DFT results

At the PET-OMat-S (machine-learned potential) level, cubic Ta2WTi in Fm-3m, cubic shows a volume of the conventional unit cell of 276.6 Å³ and a number of atoms in the cell of 16.
According to r²SCAN+U, orthorhombic MnSnCl4 in Fdd2, orthorhombic has a volume of the conventional unit cell of 1279 Å³, a number of formula units Z of 8 and a volume per atom of 26.64 Å³.
At the r2SCAN level, RbCdCO3F in P-6m2 shows a volume of the conventional unit cell (Z = 1) of 102.8 Å³.
At the PBEsol level, orthorhombic ZrSnO4 in Cmmm, orthorhombic shows a volume of the conventional unit cell (12 atoms) of 150.3 Å³.
According to SevenNet-l3i5 (machine-learned potential), monoclinic YSc3O8 in Cm, monoclinic has a volume of the conventional unit cell (Z = 2) of 275.4 Å³ and a volume per atom of 11.47 Å³.
According to r2SCAN, tetragonal MoGeSi in I4mm, tetragonal has a volume of the conventional unit cell (6 atoms) of 85.14 Å³ and a volume per atom of 14.19 Å³.
According to PBEsol, hcp strontium has a volume of the conventional unit cell (2 atoms) of 104.6 Å³ and a volume per atom of 52.31 Å³.
At the PBE0 level, Cu2InAlSe4 in I-42m shows a volume of the conventional unit cell of 372.1 Å³ and a number of formula units Z of 2.
At the MACE-MPA-0 (machine-learned potential) level, trigonal TiSi3O8 in P3m1, trigonal shows a volume of the conventional unit cell (Z = 1) of 227.6 Å³.
At the r2SCAN level, monoclinic Li2CaMgAl2N4 in Pc, monoclinic shows a volume of the conventional unit cell of 213.2 Å³, a number of formula units Z of 2 and a volume per atom of 10.66 Å³.
According to PET-MAD-S 1.6 (machine-learned potential), orthorhombic BaAlInSe2Te2 in Ama2, orthorhombic has a volume of the conventional unit cell of 960.4 Å³, a number of atoms in the cell of 28 and a volume per atom of 34.30 Å³.
At the PBEsol level, trigonal dititanium carbide (Ti2C) in P-3m1, trigonal shows a volume of the conventional unit cell (3 atoms) of 38.84 Å³ and a volume per atom of 12.95 Å³.
According to MACE-MPA-0 (machine-learned potential), trigonal Mo3Re7 in P3m1, trigonal has a volume of the conventional unit cell of 154.8 Å³, a number of formula units Z of 1 and a volume per atom of 15.48 Å³.
According to LDA, GeSi2 in P3m1 has a volume of the conventional unit cell (12 atoms) of 246.1 Å³.
According to PET-OMat-S (machine-learned potential), SrZnAgSn2 in I-4m2 has a volume of the conventional unit cell of 258.5 Å³ and a number of atoms in the cell of 10.
At the PET-OMAD-S (machine-learned potential) level, TaRuN2 in P321 shows a volume of the conventional unit cell (12 atoms) of 130.2 Å³.
According to PBE0, SnGe3Si6 in I-4m2 has a volume of the conventional unit cell of 442.2 Å³ and a number of formula units Z of 2.
According to r2SCAN, hexagonal Ag3Zn in P63/mmc, hexagonal has a volume of the conventional unit cell (8 atoms) of 131.6 Å³.
According to r2SCAN, monoclinic Ca2Cu7Al3 in P2/m, monoclinic has a volume of the conventional unit cell of 188.5 Å³ and a number of atoms in the cell of 12.
At the Stillinger-Weber (force field) level, orthorhombic CdZnHg2STe3 in Amm2, orthorhombic shows a volume of the conventional unit cell of 480.4 Å³ and a number of formula units Z of 2.
At the PBE level, monoclinic Au4N3Br3 in C2, monoclinic shows a volume of the conventional unit cell (Z = 2) of 429.0 Å³.
According to MACE-MPA-0 (machine-learned potential), orthorhombic Fe2CoPd3Ni2 in Pmmm, orthorhombic has a volume of the conventional unit cell of 104.6 Å³ and a number of formula units Z of 1.
According to r²SCAN+rVV10, triclinic La6TcI10 in P-1, triclinic has a volume of the conventional unit cell (Z = 1) of 707.9 Å³.
At the LDA level, tetragonal RbMg4Sb3 in P4/mmm, tetragonal shows a volume of the conventional unit cell (Z = 1) of 237.3 Å³.
According to PBE+D3(BJ), CdI2-type hafnium diselenide has a volume of the conventional unit cell of 72.63 Å³ and a number of atoms in the cell of 3.
At the r2SCAN level, monoclinic Mg3AgAu6 in P21/m, monoclinic shows a volume of the conventional unit cell (Z = 2) of 348.0 Å³.
According to r2SCAN, triclinic BeInAl2AsSe4 in P1, triclinic has a volume of the conventional unit cell of 215.8 Å³, a number of formula units Z of 1 and a volume per atom of 23.98 Å³.
At the PBEsol level, orthorhombic Mg3MoN3 in Cmcm, orthorhombic shows a volume of the conventional unit cell (28 atoms) of 321.3 Å³ and a volume per atom of 11.47 Å³.
According to HSE12s, A15 V3Ge has a volume of the conventional unit cell of 104.4 Å³ and a number of formula units Z of 2.
According to r2SCAN, trigonal Ag5In2O6 in P-31m, trigonal has a volume of the conventional unit cell of 184.0 Å³, a number of atoms in the cell of 13 and a volume per atom of 14.15 Å³.
According to r²SCAN+U, Sr3Co2WO9 in C2/m has a volume of the conventional unit cell of 725.4 Å³ and a number of atoms in the cell of 60.
According to MACE-MPA-0 (machine-learned potential), orthorhombic TaCrN2 in Imm2, orthorhombic has a volume of the conventional unit cell of 77.88 Å³, a number of atoms in the cell of 8 and a volume per atom of 9.735 Å³.